First-principles data

GaMoO2 (space group P-1, triclinic) by r²SCAN -> average volume per atom 11.3 Å^3/atom
YB2C2 (space group P4/mbm, tetragonal), mobile electrons by r²SCAN + SOC (remark: The undoped crystal's own electrons and holes change the coefficient by 10 μV/K or more up to 10²⁰ per cm³ at 300 K, up to 10²¹ at 600 K and up to 10²¹ at 900 K, and the second set's often at heavier doping and lower temperature too. Those values hang on the overlap, and on giving electrons and holes the same relaxation time. r2SCAN can close a real gap. HSE06 gives these bands no gap) -> thermoelectric power at 600 K and a carrier density of 1e+18 cm⁻³ -10 uV/K, thermoelectric power at 600 K and a carrier density of 1e+19 cm⁻³ -10 uV/K, thermoelectric power at 600 K and a carrier density of 1e+20 cm⁻³ -9 uV/K, thermoelectric power at 600 K and a carrier density of 1e+21 cm⁻³ -8 uV/K
Sc3Pd3In2Sn (space group Amm2, orthorhombic), 119Sn Mössbauer spectroscopy by r²SCAN -> isomer shift (IS) at the Sn site relative to CaSnO3 or SnO2 1.67 mm/s, Mössbauer quadrupole splitting of tin -1.10 mm/s, Vzz at the Sn nucleus 12.9 ×10²¹ V/m², Sn-site field-gradient asymmetry parameter 0.40
Tl3Y2ScS6 (space group C2/m, monoclinic) by r²SCAN+rVV10 shifted to the HSE06 gap -> computed optical absorption onset relative to Eg 1.17 eV, direct absorption onset at α = 10 μm⁻¹ 3.39 eV, direct contribution to the absorption coefficient at 589 nm 0.00 per μm, maximum theoretical PV efficiency for a 0.5-micrometer-thick absorber (direct absorption only) 3.8 %
beta-cadmium uranate by HSE06 -> computed electronic band gap 3.86 eV
ZnNiP4O12 (space group C2/c, monoclinic) by r²SCAN+U -> enthalpy of formation -2.27 eV atom⁻¹
half-Heusler ErAuSn (space group F-43m), holes by r²SCAN + SOC (remark: The undoped crystal's own electrons and holes change the coefficient by 10 μV/K or more up to 10²⁰ per cm³ at 300 K, up to 10²⁰ at 600 K and up to 10²⁰ at 900 K, and the second set's often at heavier doping and lower temperature too. Those values, of which some even have their sign reversed, hang on the overlap, and on giving electrons and holes the same relaxation time. r2SCAN can close a real gap. In the DFT code and without spin-orbit coupling, HSE06 gives these bands a gap of 0.20 eV) -> thermoelectric power at 900 K and a carrier density of 1e+18 cm⁻³ -41 uV/K, thermoelectric power at 900 K and a carrier density of 1e+19 cm⁻³ -36 uV/K, thermoelectric power at 900 K and a carrier density of 1e+20 cm⁻³ 13 uV/K, thermoelectric power at 900 K and a carrier density of 1e+21 cm⁻³ 69 uV/K
barium carbonate (space group P-62m, hexagonal) by r²SCAN -> enthalpy of formation -2.32 eV atom⁻¹ [expt.: BaCO3 (witherite, Pnma): formation enthalpy -1216.3 kJ/mol (298 K)]
Mg13Ga3 (space group Amm2, orthorhombic) by r²SCAN -> number of electrons in occupied 4s states per Ga atom 1.7, barycentre of the filled part of the Ga 4s band referenced to the Fermi energy -6.11 eV, number of electrons in occupied 4p states per Ga atom 3.4, barycentre of the filled part of the Ga 4p band referenced to the Fermi energy -2.72 eV
PdV2O6 (space group C2/c, monoclinic), T/K = 300 by r²SCAN -> frequency below which phonons contribute 50% of κL 63 1/cm, frequency below which phonons contribute 90% of κL 325 1/cm
(100)-oriented Sc5NO5 surface (space group C2/m, monoclinic), 14.0 Å slab by LDA -> computed electronic band gap 0.00 eV
NaPb2LaCl8 (space group P2/m) by r²SCAN+rVV10 shifted to the HSE06 gap -> direct absorption onset at α = 1 μm⁻¹ 4.78 eV, computed optical absorption onset relative to Eg 0.21 eV, direct absorption onset at α = 10 μm⁻¹ 5.03 eV, direct contribution to the absorption coefficient at 589 nm 0.00 per μm, maximum theoretical PV efficiency for a 0.5-micrometer-thick absorber (direct absorption only) 0.0 %
Sn5TeS4 (space group C2/m, monoclinic), hole carriers by r²SCAN + SOC (remark: The undoped crystal's own electrons and holes change the coefficient by 10 μV/K or more up to 10¹⁹ per cm³ at 300 K, up to 10¹⁹ at 600 K and up to 10²⁰ at 900 K, and the second set's often at heavier doping and lower temperature too. Those values hang on the gap, and on giving electrons and holes the same relaxation time. r2SCAN can close a real gap. HSE06 gives these bands no gap) -> thermoelectric power at 600 K and a carrier density of 1e+19 cm⁻³ 65 uV/K, thermoelectric power at 600 K and a carrier density of 1e+20 cm⁻³ 104 uV/K
Y2MgAg3 (space group P-3m1, trigonal) by r²SCAN -> electrical resistivity of a square nanowire 8 nm wide at 300 K (r2SCAN, with any SOC correction) 70.6 μΩ-cm, electron Drude lifetime τD at T = 300 K from r2SCAN, with spin–orbit correction if any 7.1 fs, r2SCAN Ziman electron-phonon resistivity at 77 K, SOC-corrected where applicable 12.31 μΩ-cm, plasma frequency ωp (r²SCAN, with any spin-orbit correction) 3.51 eV, phonon-limited TCR at 300 K 0.342 % per K, r2SCAN electrical resistivity anisotropy ratio (max/min, including any SOC correction) 1.19
NaLiO2 (space group P-6m2, hexagonal) by WC -> elastic stiffness coefficient c11 11.59 GPa, elastic stiffness coefficient c12 180.1 GPa, elastic stiffness coefficient c13 -5.64 GPa, elastic stiffness coefficient c33 159.7 GPa, elastic stiffness coefficient c44 -15.89 GPa, LiO–NaO mixing energy (P-6m2 endmembers as reference) 166.4 meV/atom
NaAlS2 (space group I-42d, tetragonal) by r²SCAN+rVV10 -> density 2.14 g/cm^3, decomposition energy (negative if stable) 5 meV/atom, cohesive energy per atom 4.17 eV atom⁻¹